First-principles data

amorphous Si61B27Al12 oxynitride with 29% N
functional: r²SCAN with HSE06's shift
remark: a learned potential made the glass
calculated Tauc-plot optical bandgap: 5.705 eV
optical constant n at 633 nm: 1.614

melt-quenched amorphous 32.8Y2O3–37.3ZrO2–16.4Al2O3–13.4HfO2 (mol%)
functional: r²SCAN with HSE06's shift
remark: a learned potential made the glass
calculated Tauc-plot optical bandgap: 5.449 eV
optical constant n at 633 nm: 1.991

amorphous aluminum barium oxynitride (Ba/(Al+Ba) = 0.38, N/(N+O) = 0.35)
functional: r²SCAN with HSE06's shift
remark: a learned potential made the glass
calculated Tauc-plot optical bandgap: 3.591 eV
optical constant n at 633 nm: 1.920

amorphous Ge27As18Se55
functional: r²SCAN with HSE06's shift
remark: a learned potential made the glass; this method failed a lab check: Tauc gap, between like materials
calculated Tauc-plot optical bandgap: 1.491 eV

melt-quenched amorphous 27In2O3–34SnO2–14.9Al2O3–24.1HfO2 (mol%)
functional: r²SCAN with HSE06's shift
remark: a learned potential made the glass
calculated Tauc-plot optical bandgap: 3.04 eV
optical constant n at 633 nm: 2.000

melt-quenched amorphous Al0.73Hf0.27O1.251N0.256
functional: r²SCAN with HSE06's shift
remark: a learned potential made the glass
calculated Tauc-plot optical bandgap: 4.58 eV
optical constant n at 633 nm: 1.894

amorphous Hf39Y23Ta22Zr16 oxide
functional: r²SCAN with HSE06's shift
remark: a learned potential made the glass
calculated Tauc-plot optical bandgap: 4.941 eV
optical constant n at 633 nm: 2.103

amorphous Ta87Hf7Ti6 oxide
functional: r²SCAN with HSE06's shift
remark: a learned potential made the glass
calculated Tauc-plot optical bandgap: 4.523 eV
optical constant n at 633 nm: 2.129

melt-quenched amorphous 72TiO2–28BaO (mol%)
functional: r²SCAN with HSE06's shift
remark: a learned potential made the glass
calculated Tauc-plot optical bandgap: 4.309 eV
optical constant n at 633 nm: 2.154

amorphous Si81Na11B8 oxide
functional: r²SCAN with HSE06's shift
remark: a learned potential made the glass
calculated Tauc-plot optical bandgap: 7.453 eV
optical constant n at 633 nm: 1.476

amorphous Si46Al31Mg23 oxide
functional: r²SCAN with HSE06's shift
remark: a learned potential made the glass
calculated Tauc-plot optical bandgap: 6.104 eV
optical constant n at 633 nm: 1.572

melt-quenched amorphous 64SiO2–36GeO2 (mol%)
functional: r²SCAN with HSE06's shift
remark: a learned potential made the glass
calculated Tauc-plot optical bandgap: 5.831 eV
optical constant n at 633 nm: 1.523

amorphous B69Ca31 oxide
functional: r²SCAN with HSE06's shift
remark: a learned potential made the glass
calculated Tauc-plot optical bandgap: 6.81 eV
optical constant n at 633 nm: 1.622